Formula; Symmetry; Theory; Remark; Result
monoclinic Ti4CrWN6; #12; PBEsol; another spin order may be lower; net moment 2.21 μB/formula unit
hexagonal PbI2 (lead iodide); #194; HSE06+D3; -; net moment 0.00 μB per formula unit
monoclinic Rb3Mg2US6; #12; r²SCAN+rVV10; -; total magnetic moment 1.00 μB per formula unit
VTi4S6Se4; P3m1; r²SCAN+rVV10; another spin order may be lower; net moment per formula unit 1.05 μB
NiHf2N2; I4/mmm; r2SCAN; -; magnetic moment 0.00 μB per formula unit
orthorhombic TiVO4; #44; HSE06; -; magnetic moment per formula unit 1.00 μB
monoclinic Ba2ThHfO6; #12; HSE06; -; total magnetic moment per formula unit 0.00 μB
Cs2LiInCl6; Fm-3m; r²SCAN+rVV10; -; net magnetic moment per formula unit 0.00 μB
hexagonal Lu4Hf4Ni2Al9; #187; r2SCAN; -; magnetic moment per formula unit 0.66 μB
orthorhombic Na6Te5; #44; r2SCAN; -; total magnetic moment per formula unit 0.00 μB
tetragonal LiCo2GaS4; #121; PBEsol+SOC; -; total spin moment per formula unit 0.00 μB
monoclinic NaLiNb2Te4; #12; r²SCAN+rVV10; -; total spin moment 0.00 μB/formula unit
rhombohedral CuCr2SnO6; #146; HSE06; another spin order may be lower; total spin moment 5.0 μB per formula unit
tetragonal TiFePd14; #123; r2SCAN; -; magnetic moment 5.29 μB per formula unit
NbReSeTe3; P3m1; PBEsol+SOC; doubtful: a missing or small moment may come from starting with too little spin, or none; total magnetic moment 0.15 μB per formula unit
CsNaMoO4; Cc; r²SCANh; -; net magnetic moment 0.00 μB per formula unit
tetragonal Zn2SnSiP4; #82; r2SCAN; -; total spin moment 0.00 μB/formula unit
rhombohedral Cs2Ra2SbBr3; #166; r²SCAN+rVV10; -; magnetic moment 0.00 μB/formula unit
hexagonal Sc2Hf2CuP4; #187; r2SCAN; -; net moment 0.00 μB/formula unit
monoclinic KEuPSe4; #11; AM05; -; net magnetic moment 6.9 μB per formula unit
Ti2MoVN4; P3m1; LDA; -; magnetic moment per formula unit 0.00 μB
ScPtAl; P63/mmc; r2SCAN; -; magnetic moment 0.00 μB/formula unit
monoclinic Bi3TeS6; #11; LDA; -; net magnetic moment 0.00 μB/formula unit
B1 calcium polonide; -; HSEsol; -; magnetic moment 0.00 μB/formula unit
monoclinic Fe2(PO4)Cl; #15; r²SCAN+U; the magnetic order is undecided; magnetic moment per formula unit 2.0 μB
Na3Np2MoN6; C2/m; r2SCAN; -; net magnetic moment per formula unit 0.00 μB
cubic Fe3In; #221; optB86b-vdW; -; net moment 7.00 μB per formula unit
monoclinic AlCl3 (aluminum chloride); #12; r²SCAN+rVV10; -; net magnetic moment 0.00 μB/formula unit
Y2Cu2O5; Pnma; r2SCAN; -; magnetic moment 0.00 μB per formula unit
orthorhombic Cu2HgO3; #59; r2SCAN; -; net moment 0.00 μB per formula unit
tetragonal CsCuF4; #140; r²SCAN+rVV10; -; net moment 0.00 μB/formula unit
double perovskite Ba2CeBiO6; #12; r²SCAN+U; -; magnetic moment 0.00 μB per formula unit